{"formula": "SnHfZn2O6", "sg": "#146", "xc": "DFT-PBEsol", "⟨ε_∞⟩": 4.823, "direction-averaged n(0)": 2.196, "optical anisotropy Δn (n_e − n_o)": -0.121}
{"formula": "InAlZnO4", "sg": "#74", "xc": "DFT-PBEsol", "⟨ε_∞⟩": 4.126, "direction-averaged n(0)": 2.031}
{"formula": "Na3TeF", "sg": "#221", "xc": "EV93", "⟨ε_∞⟩": 3.855, "direction-averaged n(0)": 1.963, "optical anisotropy Δn (n_e − n_o)": 0.000}
{"formula": "Ga4NPSbAs", "sg": "#82", "xc": "DFT-PBEsol", "remark": "doubtful", "⟨ε_∞⟩": 14.06, "direction-averaged n(0)": 3.750}
{"formula": "CdMgCa2O4", "sg": "#65", "xc": "DFT (LDA)", "⟨ε_∞⟩": 4.418, "direction-averaged n(0)": 2.102}
{"formula": "Zr2Au4Se3S3", "sg": "#8", "xc": "DFT-r2SCAN", "remark": "doubtful", "⟨ε_∞⟩": 9.314, "direction-averaged n(0)": 3.052}
{"formula": "LaSeCl", "sg": "#62", "xc": "r2SCAN+D4", "⟨ε_∞⟩": 6.322, "direction-averaged n(0)": 2.514}
{"formula": "B6Sb", "sg": "#166", "xc": "DFT-PBEsol", "⟨ε_∞⟩": 8.554, "direction-averaged n(0)": 2.925}
{"formula": "KAgZn3O4", "sg": "Cm", "xc": "r2SCAN+D4", "remark": "doubtful", "⟨ε_∞⟩": 4.650, "direction-averaged n(0)": 2.156}
{"formula": "LiNCO", "sg": "#63", "xc": "DFT-PBEsol", "⟨ε_∞⟩": 2.844, "direction-averaged n(0)": 1.686, "lowest zone-center optical phonon frequency (negative if imaginary) [cm-1]": 62.24}
{"formula": "CdZnSSe", "sg": "#8", "case": "+1% biaxial strain in (001), no Poisson relaxation", "xc": "DFT-PBEsol", "remark": "doubtful", "⟨ε_∞⟩": 6.860, "direction-averaged n(0)": 2.619}
{"formula": "AlInCaTe4", "sg": "#125", "xc": "DFT-r2SCAN", "remark": "doubtful", "⟨ε_∞⟩": 8.168, "direction-averaged n(0)": 2.858}